{"compound": "Ag2GaAlTe4", "space_group": "No. 82", "system": "F_Te defect", "method": "r2SCAN+rVV10 with HSE06 band edges", "(1+/1−) transition level above the valence band [eV]": 0.68, "(1+/1−) transition level below the conduction band [eV]": 0.96}
{"compound": "In3AsSe6", "space_group": "P-1", "system": "Mg on In's site, site 2i at 0.35 0.64 0.64", "method": "DFT-HSE06", "remark": "further charges may be stable", "(1+/1−) transition level above the valence band [eV]": 0.16, "(1+/1−) transition level below the conduction band [eV]": 1.25}
{"compound": "BaTeS3", "space_group": "No. 62", "system": "Co_Te defect", "method": "r2SCAN+rVV10 with HSE06 band edges", "(3+/2+) triple donor level above the valence band [eV]": 0.22, "(3+/2+) triple donor level below the conduction band [eV]": 2.46, "(2+/1+) double donor level above the valence band [eV]": 0.68, "(2+/1+) double donor level below the conduction band [eV]": 2.00, "(1+/0) donor level above the valence band [eV]": 0.79, "(1+/0) donor level below the conduction band [eV]": 1.89}
{"compound": "BaLaAuSeS2", "space_group": "No. 63", "system": "H_i defect", "method": "r2SCAN+rVV10 with HSE06 band edges", "(1+/1−) transition level above the valence band [eV]": 1.47, "(1+/1−) transition level below the conduction band [eV]": 0.96}
{"compound": "Sn2TeSe6", "space_group": "C2/m", "system": "Sb on Te's site", "method": "r2SCAN+rVV10 with HSE06 band edges", "(1+/0) donor level above the valence band [eV]": 0.12, "(1+/0) donor level below the conduction band [eV]": 0.47, "(0/1−) acceptor level above the valence band [eV]": 0.22, "(0/1−) acceptor level below the conduction band [eV]": 0.38}
{"compound": "BaB2Se6", "space_group": "No. 64", "system": "Br_Se defect, frac. coords [0, 0.1, 0.36], Wyckoff symbol 8f", "method": "r2SCAN with HSE06 band edges", "remark": "further charges may be stable", "(1+/1−) transition level above the valence band [eV]": 1.08, "(1+/1−) transition level below the conduction band [eV]": 1.63}
{"compound": "BaSbO2Cl", "space_group": "No. 63", "system": "V_O defect", "method": "DD-RSH-CAM", "(2+/0) transition level above the valence band [eV]": 2.37, "(2+/0) transition level below the conduction band [eV]": 2.71, "(0/1−) acceptor level above the valence band [eV]": 4.00, "(0/1−) acceptor level below the conduction band [eV]": 1.08, "(1−/2−) double acceptor level above the valence band [eV]": 4.50, "(1−/2−) double acceptor level below the conduction band [eV]": 0.58}
{"compound": "BaZnO2", "space_group": "P3121", "system": "interstitial H", "method": "DD-RSH-CAM", "(1+/1−) transition level above the valence band [eV]": 4.03, "(1+/1−) transition level below the conduction band [eV]": 1.41}
{"compound": "a-La2Hf2O7", "system": "Cu_i defect, arithmetic mean over sites", "method": "DFT-HSE06", "remark": "this method failed its lab check; a learned potential made the glass", "(3+/2+) triple donor level above the valence band [eV]": 0.56, "(3+/2+) triple donor level below the conduction band [eV]": 4.77, "(2+/1+) double donor level above the valence band [eV]": 1.85, "(2+/1+) double donor level below the conduction band [eV]": 3.48, "(1+/0) donor level above the valence band [eV]": 4.66, "(1+/0) donor level below the conduction band [eV]": 0.67}
{"compound": "Mg₃WO₆", "space_group": "R3̄", "system": "substitutional samarium impurity at the magnesium site", "method": "r2SCAN with HSE06 band edges", "remark": "further charges may be stable; 4f levels left out", "(1+/0) donor level above the valence band [eV]": 3.61, "(1+/0) donor level below the conduction band [eV]": 1.20}
{"compound": "InAlO3", "space_group": "No. 194", "system": "Si_Al defect", "method": "DD-RSH-CAM", "(1+/0) donor level above the valence band [eV]": 5.50, "(1+/0) donor level below the conduction band [eV]": 0.04}
{"compound": "CsNaTiO3", "space_group": "No. 63", "system": "Ba_Cs defect", "method": "r2SCAN with HSE06 band edges", "remark": "further charges may be stable", "(1+/0) donor level above the valence band [eV]": 4.17, "(1+/0) donor level below the conduction band [eV]": 1.00}
{"compound": "CdGaAsS", "space_group": "No. 160", "system": "vanadium atom occupying a Ga lattice site", "method": "r2SCAN with HSE06 band edges", "remark": "further charges may be stable", "(1+/0) donor level above the valence band [eV]": 0.10, "(1+/0) donor level below the conduction band [eV]": 1.29}
{"compound": "zinc blende ZnS", "system": "Cl_S–H_i center", "method": "DFT-HSE06", "remark": "Cl_S–H_i(+2) is lower with its parts further apart", "(2+/0) transition level above the valence band [eV]": 1.50, "(2+/0) transition level below the conduction band [eV]": 1.87}
{"compound": "Ga8As7P", "space_group": "F-43m", "system": "O on As's site, site 4a at 0 0 0", "method": "r2SCAN with HSE06 band edges", "remark": "further charges may be stable", "(1+/0) donor level above the valence band [eV]": 0.82, "(1+/0) donor level below the conduction band [eV]": 0.67}
{"compound": "CuTiPSe5", "space_group": "No. 2", "system": "H_i defect", "method": "DD-RSH-CAM", "(1+/0) donor level above the valence band [eV]": 0.44, "(1+/0) donor level below the conduction band [eV]": 0.71}